{"formula": "Cu-In-Al compound Cu6InAl6", "sg": "Immm", "xc": "DFT (r2SCAN)", "Cu 3d PDOS per atom integrated over occupied states": 9.7, "centre of gravity of the occupied Cu 3d states with respect to the Fermi energy [eV]": -3.93, "In 5s PDOS per atom integrated over occupied states": 1.1, "centre of gravity of the occupied In 5s states with respect to the Fermi energy [eV]": -5.02, "In 5p PDOS per atom integrated over occupied states": 2.0, "centre of gravity of the occupied In 5p states with respect to the Fermi energy [eV]": -4.64}
{"formula": "KCdZnCl5", "sg": "C2/c", "xc": "r²SCAN+rVV10", "Cl 3p PDOS per atom integrated over occupied states": 5.7, "centroid of the occupied Cl 3p PDOS (E_VBM = 0) [eV]": -1.28}
{"formula": "La-Zr-Pd-Al compound LaZrPd4Al2", "sg": "P-6m2", "xc": "DFT (r2SCAN)", "Pd 4d PDOS per atom integrated over occupied states": 9.3, "centre of gravity of the occupied Pd 4d states with respect to the Fermi energy [eV]": -3.70, "Al 3p PDOS per atom integrated over occupied states": 2.2, "centre of gravity of the occupied Al 3p states with respect to the Fermi energy [eV]": -2.94}
{"formula": "Y3Ga2Sn3", "sg": "Cmcm", "xc": "DFT (r2SCAN)", "Y 4d PDOS per atom integrated over occupied states": 2.2, "centre of gravity of the occupied Y 4d states with respect to the Fermi energy [eV]": -2.32, "Ga 4s PDOS per atom integrated over occupied states": 1.2, "centre of gravity of the occupied Ga 4s states with respect to the Fermi energy [eV]": -6.27, "Ga 4p PDOS per atom integrated over occupied states": 2.1, "centre of gravity of the occupied Ga 4p states with respect to the Fermi energy [eV]": -3.00}
{"formula": "gadolinium manganese copper phosphide (Gd2Mn3Cu9P7)", "sg": "P-6", "xc": "DFT (r2SCAN)", "Gd 5d PDOS per atom integrated over occupied states": 2.3, "Gd 4f PDOS per atom integrated over occupied states": 7.1, "centre of gravity of the occupied Gd 4f states with respect to the Fermi energy [eV]": -5.62, "Mn 3d PDOS per atom integrated over occupied states": 5.6, "centre of gravity of the occupied Mn 3d states with respect to the Fermi energy [eV]": -3.54, "Cu 3d PDOS per atom integrated over occupied states": 9.7}
{"formula": "niobium vanadium molybdenum telluride (NbV2MoTe8)", "sg": "Pmm2", "xc": "r²SCAN+rVV10", "Nb 4d PDOS per atom integrated over occupied states": 4.3, "centre of gravity of the occupied Nb 4d states with respect to the Fermi energy [eV]": -2.19, "V 3d PDOS per atom integrated over occupied states": 3.9, "centre of gravity of the occupied V 3d states with respect to the Fermi energy [eV]": -1.80, "Mo 4d PDOS per atom integrated over occupied states": 5.4, "centre of gravity of the occupied Mo 4d states with respect to the Fermi energy [eV]": -2.17}
{"formula": "HfCoRuGa", "sg": "F-43m", "xc": "DFT (r2SCAN)", "Ga 4s PDOS per atom integrated over occupied states": 1.1, "centre of gravity of the occupied Ga 4s states with respect to the Fermi energy [eV]": -7.66, "Ga 4p PDOS per atom integrated over occupied states": 2.4, "centre of gravity of the occupied Ga 4p states with respect to the Fermi energy [eV]": -3.80}
{"formula": "Rb2IClF6", "sg": "P1", "xc": "DFT (r2SCAN)", "F 2p PDOS per atom integrated over occupied states": 5.5, "centroid of the occupied F 2p PDOS (E_VBM = 0) [eV]": -3.71}
{"formula": "Y2NiPtGa4", "sg": "Amm2", "xc": "DFT (r2SCAN)", "Y 4d PDOS per atom integrated over occupied states": 2.1, "centre of gravity of the occupied Y 4d states with respect to the Fermi energy [eV]": -2.60, "Ni 3d PDOS per atom integrated over occupied states": 8.8, "centre of gravity of the occupied Ni 3d states with respect to the Fermi energy [eV]": -1.81, "Pt 5d PDOS per atom integrated over occupied states": 8.9, "centre of gravity of the occupied Pt 5d states with respect to the Fermi energy [eV]": -3.87}
{"formula": "sodium cobalt fluoride (NaCoF3)", "sg": "Cmcm", "xc": "r²SCAN+U", "Co 3d PDOS per atom integrated over occupied states": 7.1, "centroid of the occupied Co 3d PDOS (E_VBM = 0) [eV]": -2.22, "F 2p PDOS per atom integrated over occupied states": 5.8, "centroid of the occupied F 2p PDOS (E_VBM = 0) [eV]": -3.87}
{"formula": "La-Pt-Bi compound La6Pt4Bi", "sg": "Cmcm", "xc": "DFT (r2SCAN)", "Bi 6s PDOS per atom integrated over occupied states": 1.6, "centre of gravity of the occupied Bi 6s states with respect to the Fermi energy [eV]": -10.76, "Bi 6p PDOS per atom integrated over occupied states": 3.7, "centre of gravity of the occupied Bi 6p states with respect to the Fermi energy [eV]": -2.22}
{"formula": "rubidium titanium bromide (RbTiBr3)", "sg": "P-1", "xc": "r²SCAN+U+rVV10", "Rb 4p PDOS per atom integrated over occupied states": 6.0, "centroid of the occupied Rb 4p PDOS (E_VBM = 0) [eV]": -11.50, "Ti 3d PDOS per atom integrated over occupied states": 2.7, "centroid of the occupied Ti 3d PDOS (E_VBM = 0) [eV]": -1.30, "Br 4p PDOS per atom integrated over occupied states": 5.6, "centroid of the occupied Br 4p PDOS (E_VBM = 0) [eV]": -3.58}
{"formula": "lanthanum copper silicide (LaCu3Si)", "sg": "I4mm", "xc": "DFT (r2SCAN)", "La 5d PDOS per atom integrated over occupied states": 2.4, "centre of gravity of the occupied La 5d states with respect to the Fermi energy [eV]": -2.58, "La 4f PDOS per atom integrated over occupied states": 0.2, "centre of gravity of the occupied La 4f states with respect to the Fermi energy [eV]": -2.10, "Cu 3d PDOS per atom integrated over occupied states": 9.7, "centre of gravity of the occupied Cu 3d states with respect to the Fermi energy [eV]": -3.22}
{"formula": "C10H12CdN10O4S2", "sg": "P2_1/c", "xc": "r²SCAN+rVV10", "N 2p PDOS per atom integrated over occupied states": 3.3, "centroid of the occupied N 2p PDOS (E_VBM = 0) [eV]": -4.49, "H 1s PDOS per atom integrated over occupied states": 0.6, "centroid of the occupied H 1s PDOS (E_VBM = 0) [eV]": -6.19, "S 3p PDOS per atom integrated over occupied states": 4.4, "centroid of the occupied S 3p PDOS (E_VBM = 0) [eV]": -1.71}
{"formula": "barium gold tin germanide (Ba2Au3SnGe4)", "sg": "P-4m2", "xc": "DFT (r2SCAN)", "Sn 5p PDOS per atom integrated over occupied states": 2.6, "centre of gravity of the occupied Sn 5p states with respect to the Fermi energy [eV]": -3.98, "Ge 4s PDOS per atom integrated over occupied states": 1.7, "centre of gravity of the occupied Ge 4s states with respect to the Fermi energy [eV]": -8.31, "Ge 4p PDOS per atom integrated over occupied states": 3.1, "centre of gravity of the occupied Ge 4p states with respect to the Fermi energy [eV]": -3.02}
{"formula": "Hg3(AsO4)2 (mercury(II) orthoarsenate)", "sg": "P2_1/c", "xc": "DFT (r2SCAN)", "Hg 5d PDOS per atom integrated over occupied states": 9.8, "centroid of the occupied Hg 5d PDOS (E_VBM = 0) [eV]": -4.74, "As 4s PDOS per atom integrated over occupied states": 0.5, "centroid of the occupied As 4s PDOS (E_VBM = 0) [eV]": -8.61, "As 4p PDOS per atom integrated over occupied states": 1.2, "centroid of the occupied As 4p PDOS (E_VBM = 0) [eV]": -4.67}
{"formula": "Ba-Au-Bi compound Ba3Au2Bi2", "sg": "C2/m", "xc": "r²SCAN+rVV10", "Bi 6p PDOS per atom integrated over occupied states": 4.4, "centre of gravity of the occupied Bi 6p states with respect to the Fermi energy [eV]": -2.00}
{"formula": "calcium ruthenium oxide (Ca4Ru2O9)", "sg": "P2_1/c", "xc": "DFT (r2SCAN)", "Ru 4d PDOS per atom integrated over occupied states": 5.6, "centroid of the occupied Ru 4d PDOS (E_VBM = 0) [eV]": -4.25, "O 2p PDOS per atom integrated over occupied states": 5.1, "centroid of the occupied O 2p PDOS (E_VBM = 0) [eV]": -2.75}
{"formula": "TiF3 (titanous fluoride)", "sg": "Cmmm", "xc": "r²SCAN+U", "Ti 3d PDOS per atom integrated over occupied states": 1.9, "centroid of the occupied Ti 3d PDOS (E_VBM = 0) [eV]": -3.91, "F 2p PDOS per atom integrated over occupied states": 5.6, "centroid of the occupied F 2p PDOS (E_VBM = 0) [eV]": -6.09}
{"formula": "PuHfCl6", "sg": "C2/m", "xc": "r²SCAN+rVV10", "Pu 6d PDOS per atom integrated over occupied states": 1.1, "centre of gravity of the occupied Pu 6d states with respect to the Fermi energy [eV]": -5.93, "Pu 5f PDOS per atom integrated over occupied states": 5.7, "centre of gravity of the occupied Pu 5f states with respect to the Fermi energy [eV]": -0.81, "Hf 5d PDOS per atom integrated over occupied states": 2.1, "centre of gravity of the occupied Hf 5d states with respect to the Fermi energy [eV]": -5.79}
{"formula": "Sc-Mn-Ga compound ScMn5Ga7", "sg": "Imm2", "xc": "DFT (r2SCAN)", "Ga 4p PDOS per atom integrated over occupied states": 2.3, "centre of gravity of the occupied Ga 4p states with respect to the Fermi energy [eV]": -3.78}
{"formula": "lanthanum palladium selenide (La5PdSe4)", "sg": "I4/mmm", "xc": "r²SCAN+rVV10", "Se 4p PDOS per atom integrated over occupied states": 4.4, "centre of gravity of the occupied Se 4p states with respect to the Fermi energy [eV]": -4.37}
{"formula": "strontium palladium platinum germanide (SrPdPtGe2)", "sg": "I-4m2", "xc": "DFT (r2SCAN)", "Ge 4p PDOS per atom integrated over occupied states": 3.0, "centre of gravity of the occupied Ge 4p states with respect to the Fermi energy [eV]": -3.45}
{"formula": "C3H5KN4O3S", "sg": "P2_1/c", "xc": "r²SCAN+rVV10", "K 3p PDOS per atom integrated over occupied states": 6.0, "centroid of the occupied K 3p PDOS (E_VBM = 0) [eV]": -10.76, "C 2p PDOS per atom integrated over occupied states": 2.9, "centroid of the occupied C 2p PDOS (E_VBM = 0) [eV]": -5.06, "O 2p PDOS per atom integrated over occupied states": 4.9, "centroid of the occupied O 2p PDOS (E_VBM = 0) [eV]": -2.32}
{"formula": "C7H7ClN2O3", "sg": "C2/c", "xc": "r²SCAN+rVV10", "N 2p PDOS per atom integrated over occupied states": 2.6, "centroid of the occupied N 2p PDOS (E_VBM = 0) [eV]": -7.15, "Cl 3p PDOS per atom integrated over occupied states": 5.7, "centroid of the occupied Cl 3p PDOS (E_VBM = 0) [eV]": -0.35}
{"formula": "lanthanum manganese aluminum sulfide (La2MnAlS6)", "sg": "P2_1/c", "xc": "DFT (r2SCAN)", "La 5d PDOS per atom integrated over occupied states": 1.7, "La 4f PDOS per atom integrated over occupied states": 0.2, "centroid of the occupied La 4f PDOS (E_VBM = 0) [eV]": -1.56, "Mn 3d PDOS per atom integrated over occupied states": 5.3, "centroid of the occupied Mn 3d PDOS (E_VBM = 0) [eV]": -3.05, "Al 3p PDOS per atom integrated over occupied states": 1.7}
{"formula": "C22H36N2O8S2", "sg": "P-1", "xc": "r²SCAN+rVV10", "N 2p PDOS per atom integrated over occupied states": 3.9, "centroid of the occupied N 2p PDOS (E_VBM = 0) [eV]": -7.28, "S 3p PDOS per atom integrated over occupied states": 1.5, "centroid of the occupied S 3p PDOS (E_VBM = 0) [eV]": -6.74}
{"formula": "Ti4ZnPN2", "sg": "P-6m2", "xc": "DFT (r2SCAN)", "N 2p PDOS per atom integrated over occupied states": 4.2, "centre of gravity of the occupied N 2p states with respect to the Fermi energy [eV]": -5.42}
{"formula": "Sc5KPo8", "sg": "C2/m", "xc": "r²SCAN+rVV10", "K 3p PDOS per atom integrated over occupied states": 6.0, "centroid of the occupied K 3p PDOS (E_VBM = 0) [eV]": -15.42, "Sc 3d PDOS per atom integrated over occupied states": 1.7, "centroid of the occupied Sc 3d PDOS (E_VBM = 0) [eV]": -2.32, "Po 6p PDOS per atom integrated over occupied states": 4.6, "centroid of the occupied Po 6p PDOS (E_VBM = 0) [eV]": -2.56}
{"formula": "Fr-Eu-Bi compound FrEuBi", "sg": "P4/nmm", "xc": "r²SCAN+rVV10", "Eu 5d PDOS per atom integrated over occupied states": 1.3, "Eu 4f PDOS per atom integrated over occupied states": 7.0, "centroid of the occupied Eu 4f PDOS (E_VBM = 0) [eV]": -0.06, "Bi 6s PDOS per atom integrated over occupied states": 1.7, "centroid of the occupied Bi 6s PDOS (E_VBM = 0) [eV]": -10.32, "Bi 6p PDOS per atom integrated over occupied states": 4.1}
{"formula": "LuSb2O4I", "sg": "P4/mmm", "xc": "DFT (r2SCAN)", "Sb 5p PDOS per atom integrated over occupied states": 1.5, "centroid of the occupied Sb 5p PDOS (E_VBM = 0) [eV]": -4.68, "O 2p PDOS per atom integrated over occupied states": 5.0, "centroid of the occupied O 2p PDOS (E_VBM = 0) [eV]": -4.25, "I 5p PDOS per atom integrated over occupied states": 5.4, "centroid of the occupied I 5p PDOS (E_VBM = 0) [eV]": -1.79}
{"formula": "terbium platinum germanide (TbPt2Ge2)", "sg": "P4/nmm", "xc": "DFT (r2SCAN)", "Tb 5d PDOS per atom integrated over occupied states": 2.1, "centre of gravity of the occupied Tb 5d states with respect to the Fermi energy [eV]": -2.83, "Pt 5d PDOS per atom integrated over occupied states": 9.0, "centre of gravity of the occupied Pt 5d states with respect to the Fermi energy [eV]": -4.17, "Ge 4s PDOS per atom integrated over occupied states": 1.4, "centre of gravity of the occupied Ge 4s states with respect to the Fermi energy [eV]": -9.63}